DFT results

Ac2SnCl2 in P-3m1, #164 by r2SCAN+rVV10 -> hole mass (in the ab plane) 0.79 m_e, hole mass (along c) 4.5 m_e
Cs3Ca2Br4Cl3 in Immm, #71 by r2SCAN+rVV10 -> hole mass (along b) 3.5 m_e, hole mass (along a) 9.8 m_e, hole mass (along c) 10 m_e
xenotime YPO4 in I41/amd, #141 by r2SCAN -> hole mass (in the ab plane) 2.3 m_e, hole mass (along c) 8.3 m_e
KYCdSe3 in Cmcm by r2SCAN+rVV10 -> hole mass (along a) 0.79 m_e, hole mass (along b) 0.93 m_e, hole mass (along c) 2.4 m_e
MnTl2SiPo4 in I-42m, #121 by r2SCAN+rVV10 -> hole mass (in the ab plane) 0.60 m_e, hole mass (along c) 2.4 m_e
Pb2MnCl6 in P42/mnm, #136 by r2SCAN+U+rVV10 -> hole mass (in the ab plane) 3.0 m_e, hole mass (along c) 2.8 m_e
WO3 in R-3c, #167 by r2SCAN -> hole mass (in the ab plane) 3.2 m_e, hole mass (along c) 3.5 m_e
BaSnSi2O6 in Cmcm, #63 by r2SCAN -> hole mass (along a) 3.0 m_e, hole mass (along c) 9.1 m_e, hole mass (along b) 20 m_e
Sr2Mn3(HPO4)2(PO4)2 in P21/c by r2SCAN+U -> hole mass (along c) 36 m_e
Na3NpO4(OH)2·2H2O in P21/c, #14 by r2SCAN -> hole mass (along b) 4.3 m_e, hole mass (at 11° from the normal to the ab plane) 5.0 m_e, hole mass (at 11° from a) 11 m_e
MnGe3Cl8 in P1, #1 by r2SCAN+U+rVV10 -> hole mass (along a) 0.45 m_e, hole mass (at 8° from c) 5.8 m_e, hole mass (at 4° from the normal to the ac plane) 28 m_e
KNaMoS4 in P21/m, #11 by r2SCAN+rVV10 -> hole mass (along b) 0.63 m_e, hole mass (at 10° from the normal to the bc plane) 4.2 m_e, hole mass (at 10° from c) 11 m_e
V5O12 in C2, #5 by r2SCAN+U -> hole mass (along a) 7.2 m_e, hole mass (along b) 7.6 m_e
RbKCdH4 in Cmcm, #63 by r2SCAN -> hole mass (along c) 0.56 m_e, hole mass (along a) 1.3 m_e, hole mass (along b) 3.2 m_e
Sr2HTeF in I-4m2, #119 by r2SCAN -> hole mass (in the ab plane) 0.44 m_e
Ag2CuPdCl6 in P1, #1 by r2SCAN+rVV10 -> hole mass (at 13° from [1−11]) 3.1 m_e, hole mass (at 19° from the normal to the ac plane) 11 m_e, hole mass (at 22° from [10−1]) 19 m_e
MnScPaO6 in P312 by r2SCAN+U -> hole mass (in the ab plane) 4.3 m_e, hole mass (along c) 1.2 m_e
Rb2SiSe2S in C2/m, #12 by r2SCAN+rVV10 -> hole mass (along b) 2.0 m_e, hole mass (at 12° from the normal to the ab plane) 3.4 m_e, hole mass (at 12° from a) 9.0 m_e
Cs2Ag2MnBr6 in R-3m, #166 by r2SCAN+U+rVV10 -> hole mass (in the ab plane) 1.0 m_e, hole mass (along c) 3.5 m_e
BaCuBe2F8 in C2/m, #12 by r2SCAN -> hole mass (along b) 5.8 m_e, hole mass (along c) 44 m_e
SrCuScSe3 in P21/m, #11 by r2SCAN -> hole mass (along b) 0.38 m_e, hole mass (at 11° from [101]) 2.8 m_e, hole mass (at 6° from [10−1]) 17 m_e
C5H10 in P21/c by r2SCAN+rVV10 -> hole mass (normal to the ab plane) 2.6 m_e, hole mass (along b) 3.4 m_e, hole mass (along a) 6.7 m_e
Sr4SnN4 in P-1, #2 by r2SCAN -> hole mass (at 26° from [1−10]) 1.5 m_e, hole mass (at 21° from [11−1]) 1.9 m_e, hole mass (at 11° from [1−11]) 2.3 m_e
C20H30Se in C2, #5 by r2SCAN+rVV10 -> hole mass (along a) 32 m_e